Computed values

- hexagonal PtCdAg2 (P-6m2): SevenNet-0 (machine-learned potential) cell volume V (4 atoms) 71.54 Å³
- alpha-NiS (P63/mmc): PET-OMAD-S (machine-learned potential) cell volume V 50.96 Å³, number of atoms in the cell 4, volume per atom 12.74 Å³
- Cd3Hg2ZnTe6 (Cm): DFT (r2SCAN) cell volume V (Z = 2) 819.9 Å³
- rhombohedral InAl4AsSb4 (R3m): DFT (r2SCAN) cell volume V (hexagonal axes) 877.0 Å³, number of formula units Z 3
- orthorhombic DyTmAg2Te4 (Cmm2): r²SCAN+rVV10 cell volume V 458.9 Å³, number of formula units Z 2
- monoclinic ordered La2Te2.75S0.25 (C2): PET-OMat-S+D3(BJ) (machine-learned potential) cell volume V 1546 Å³, number of atoms in the cell 40, volume per atom 38.65 Å³
- γ-Ca2SiO4: PBE0 cell volume V 385.3 Å³, number of atoms in the cell 28, volume per atom 13.76 Å³
- tetragonal Ti2NbAs (P42/mmc): DFT (r2SCAN) cell volume V (Z = 2) 129.2 Å³
- monoclinic InB3N2P2 (P21/m): PET-MAD-S 1.6+D3(BJ) (machine-learned potential) cell volume V (Z = 2) 223.5 Å³
- hexagonal GaTe: PBE+D3(BJ) cell volume V (Z = 4) 239.9 Å³, volume per atom 29.99 Å³
- tetragonal LiSbO2 (P4/nmm): hybrid DFT (HSE06) cell volume V (Z = 2) 108.2 Å³
- monoclinic ordered PdI0.5Br1.5 (C2): HSE06+D3 cell volume V (24 atoms) 629.8 Å³
- tetragonal CoPb2 (I4/mcm): DFT (PBEsol) cell volume V (Z = 4) 241.7 Å³, volume per atom 20.14 Å³
- triclinic MnTi16Sn3O40 (P1): DFT (r2SCAN) cell volume V 637.8 Å³, number of formula units Z 1
- monoclinic NaRuF6 (C2): DFT (PBEsol) cell volume V 235.0 Å³, number of formula units Z 2
- rhombohedral Ba4BiSb3O12 (R-3): DFT (r2SCAN) cell volume V (hexagonal axes) 930.0 Å³, number of atoms in the cell 60, volume per atom 15.50 Å³
- RbLaAsCl (R3m): DFT (PBEsol) cell volume V (hexagonal axes) 393.4 Å³, number of atoms in the cell 12, volume per atom 32.78 Å³
- tetragonal HfZr3O8 (I-42m): SevenNet-l3i5 (machine-learned potential) cell volume V 279.3 Å³, number of formula units Z 2
- tetragonal Mg2ZrRh4In (P4/mmm): DFT (PBEsol) cell volume V (8 atoms) 124.7 Å³
- zincblende CdSe: DFT (LDA) cell volume V (Z = 4) 218.6 Å³
- monoclinic NaSbP2S6 (P21/c): DFT (r2SCAN) cell volume V (Z = 4) 927.2 Å³
- hexagonal RbLuTe2 (P63/mmc): DFT (PBEsol) cell volume V 278.8 Å³, number of atoms in the cell 8, volume per atom 34.84 Å³
- orthorhombic HoMn2Fe4Cd6 (Immm): DFT (PBE) cell volume V 459.9 Å³, number of formula units Z 2, volume per atom 17.69 Å³
- trigonal HgPbBi2 (P3m1): DFT (PBEsol) cell volume V (4 atoms) 154.3 Å³, volume per atom 38.59 Å³